Calculated properties

Formula, Symmetry, Method, Result
CaAg4Al8Si, P4mm, r2SCAN, maximum ρλ over the transport axes 39.7 ×10⁻¹⁶ Ω m²
TiZnSn, Cmmm, r2SCAN, maximum ρλ over the transport axes 20.1 ×10⁻¹⁶ Ω m²
Cu3Cr4Te8, Imm2, r2SCAN, maximum ρλ over the transport axes 50.6 ×10⁻¹⁶ Ω m²; transport spin polarisation 34 %
Pd6CuAg2, Fmmm, r2SCAN, maximum ρλ over the transport axes 12.3 ×10⁻¹⁶ Ω m²
Na3Cr2ZrS6, C2/m, r2SCAN, maximum ρλ over the transport axes 222 ×10⁻¹⁶ Ω m²
RhPdB, C2/m, r2SCAN, maximum ρλ over the transport axes 12.6 ×10⁻¹⁶ Ω m²
HfNbIr6, P4/mmm, r2SCAN, maximum ρλ over the transport axes 11.2 ×10⁻¹⁶ Ω m²
BaAs3, C2/m, r2SCAN+rVV10, maximum ρλ over the transport axes 803 ×10⁻¹⁶ Ω m²